{"compound": "Mg₃Cu₂In", "space_group": "P4/mmm", "method": "HSE06", "unit cell volume (6 atoms) [Å³]": 108.7}
{"compound": "ScCoCuAl", "space_group": "F4̄3m", "method": "r²SCAN", "conventional cell volume (16 atoms) [Å³]": 229.1, "volume per atom [Å³]": 14.32}
{"compound": "cristobalite-type GeO₂", "space_group": "P4₁2₁2", "method": "MACE-MPA-0+D3(BJ) (machine-learned potential)", "unit cell volume (12 atoms) [Å³]": 178.9}
{"compound": "MgLuAlO₄", "space_group": "R3m", "method": "PBEsol", "volume of the unit cell (hexagonal axes) [Å³]": 240.6, "number of atoms in the cell": 21}
{"compound": "LiGdCd₁₀O₈S₄", "space_group": "P1", "method": "r²SCAN", "unit cell volume [Å³]": 428.6, "number of atoms in the cell": 24, "volume per atom [Å³]": 17.86}
{"compound": "Ag₅CuIn₂", "space_group": "Pmm2", "method": "PBE", "unit-cell volume [Å³]": 146.0, "number of atoms in the cell": 8}
{"compound": "Sr₂Fe₃O₅", "space_group": "Cmmm", "method": "PET-OMat-S (machine-learned potential)", "cell volume (Z = 2) [Å³]": 289.4, "volume per atom [Å³]": 14.47}
{"compound": "HfIr₂B₂", "space_group": "Fddd", "method": "r²SCAN", "volume of the conventional unit cell [Å³]": 543.6, "number of atoms in the cell": 40}